| compound | symmetry | functional | remark | result |
|---|---|---|---|---|
| cubic double perovskite strontium chromium rhenium oxide (Sr2CrReO6) | - | DFT (r2SCAN) | - | E$_{hull}$ 0.0 meV per atom; E$_{coh}$ per atom 5.77 eV atom⁻¹; DOS at the Fermi level 0.26 per eV per atom; unrenormalized Sommerfeld coefficient γ$_0$ 6.0 mJ/(mol K²); density 7.11 g/cm3; ΔH$_f$ (incl. SOC) -2.602 eV atom⁻¹ |
| Ta$_5$Ni | P6$_3$/mmc | PBEsol+DMFT | - | electronic heat capacity coefficient 12.858 mJ/(mol K²) |
| MgPd$_4$Sn$_2$ | R-3m | DFT (r2SCAN) | - | E$_{hull}$ 86 meV per atom; E$_{coh}$ per atom 4.04 eV atom⁻¹; DOS at the Fermi level 0.43 per eV per atom; unrenormalized Sommerfeld coefficient γ$_0$ 7.00 mJ/(mol K²); density 9.08 g/cm3; ΔH$_f$ (incl. SOC) -0.514 eV atom⁻¹ |
| NbVAl | Pnma | DFT (r2SCAN) | - | E$_{hull}$ 146 meV per atom; E$_{coh}$ per atom 5.11 eV atom⁻¹; DOS at the Fermi level 0.82 per eV per atom; unrenormalized Sommerfeld coefficient γ$_0$ 5.82 mJ/(mol K²); density 5.93 g/cm3 |
| a-Al–Ba–O (29.1 at.% Al, 13.7 at.% Ba and 57.3 at.% O) | - | r²SCAN+rVV10 | a learned potential made the glass | vibrational entropy at 300 K 2.33 k_B per atom; zero-point vibrational energy (ZPVE) 77.1 meV per atom |
| MnTh$_2$N$_3$ | Immm | r²SCAN, harmonic | - | upper edge divided by lower edge of the lowest-frequency gap in the r2SCAN phonon spectrum (set to 1 without a gap) 1.12; zero-point energy E$_{ZP}$ from r2SCAN phonons 54.2 meV per atom; r²SCAN-calculated S$_{vib}$ at 298 K 142.2 J/(mol K) |
| Co2NiZnC | P4/mmm | DFT (r2SCAN) | - | E$_{hull}$ 136 meV per atom; E$_{coh}$ per atom 4.60 eV atom⁻¹; DOS at the Fermi level 0.16 per eV per atom; unrenormalized Sommerfeld coefficient γ$_0$ 1.90 mJ/(mol K²); density 8.05 g/cm3 |
| Ca2Ni3GaGe4 | P-4m2 | DFT (r2SCAN) | - | E$_{hull}$ 36 meV per atom; E$_{coh}$ per atom 4.16 eV atom⁻¹; DOS at the Fermi level 0.40 per eV per atom; unrenormalized Sommerfeld coefficient γ$_0$ 9.4 mJ/(mol K²); density 6.12 g/cm3 |